When YAuOS (Cmme) (+2% biaxial strain in the (001) plane) is calculated with r²SCAN (remark: doubtful), the orientationally averaged effective hole mass (harmonic average) is 0.392 m_e. We ran LDA on rhombohedral Sb2ScAlO6 (R3m, No. 160) and found that its orientationally averaged effective hole mass (harmonic average) is 1.529 m_e, its Hill shear modulus is 45.16 GPa, its E_Hill is 119.2 GPa, its C11 is 224.6 GPa, its C12 is 100.8 GPa and its C13 is 46.29 GPa.